{"compound": "radium ruthenium oxide (RaRu₂O₆)", "space_group": "P3̄1m", "method": "DFT-r2SCAN", "hull distance [meV per atom]": 0.0, "cohesive energy [eV/atom]": 5.09, "crystallographic density Dx [g/cm^3]": 6.24, "energy of formation including the spin-orbit interaction [eV/atom]": -1.637}
{"compound": "strontium osmium oxide (SrOsO₃)", "space_group": "C2/m", "method": "DFT-r2SCAN", "hull distance [meV per atom]": 2, "cohesive energy [eV/atom]": 5.69, "crystallographic density Dx [g/cm^3]": 7.06, "energy of formation including the spin-orbit interaction [eV/atom]": -2.004}
{"compound": "Mo₂O₂(PO₄)(P₂O₇)", "space_group": "C2/c", "method": "r²SCAN+U", "hull distance [meV per atom]": 21, "crystallographic density Dx [g/cm^3]": 2.90}
{"compound": "Bi₄GeTe₆S", "space_group": "P3̄m1", "method": "r²SCAN+rVV10", "hull distance [meV per atom]": 18, "cohesive energy [eV/atom]": 2.95, "crystallographic density Dx [g/cm^3]": 7.33, "energy of formation including the spin-orbit interaction [eV/atom]": -0.185}
{"compound": "C5H7BrO2", "space_group": "P212121", "method": "r²SCAN+rVV10", "hull distance [meV per atom]": 239, "cohesive energy [eV/atom]": 4.44, "crystallographic density Dx [g/cm^3]": 2.04}
{"compound": "Cu2NiO2", "space_group": "C2/c", "method": "DFT-r2SCAN", "hull distance [meV per atom]": 157, "cohesive energy [eV/atom]": 4.24, "crystallographic density Dx [g/cm^3]": 5.84}
{"compound": "V₃O₇(OH)", "space_group": "P2₁/m", "method": "r²SCAN+rVV10", "hull distance [meV per atom]": 27, "cohesive energy [eV/atom]": 5.63, "crystallographic density Dx [g/cm^3]": 3.56}
{"compound": "copper nickel bromide (Cu₃NiBr₈)", "space_group": "C2/m", "method": "r²SCAN+U+rVV10", "hull distance [meV per atom]": 15, "crystallographic density Dx [g/cm^3]": 5.06}
{"compound": "Na4Br3Cl", "space_group": "Pm-3m", "method": "r²SCAN+rVV10", "hull distance [meV per atom]": 9, "cohesive energy [eV/atom]": 3.16, "crystallographic density Dx [g/cm^3]": 3.09}
{"compound": "gadolinium magnesium cobalt oxide (Gd₂MgCoO₆)", "space_group": "R3̄", "method": "r²SCAN+U", "hull distance [meV per atom]": 29, "crystallographic density Dx [g/cm^3]": 7.57}
{"compound": "alpha-KHF2", "space_group": "I4/mcm", "measured": "density = 2.37 g/cm³ (α, relative density)", "method": "DFT-r2SCAN", "hull distance [meV per atom]": 0.0, "cohesive energy [eV/atom]": 3.66, "crystallographic density Dx [g/cm^3]": 2.45}
{"compound": "K₂YIO₆", "space_group": "Fm3̄m", "method": "DFT-r2SCAN", "hull distance [meV per atom]": 0.0, "cohesive energy [eV/atom]": 4.30, "crystallographic density Dx [g/cm^3]": 4.65, "energy of formation including the spin-orbit interaction [eV/atom]": -1.878}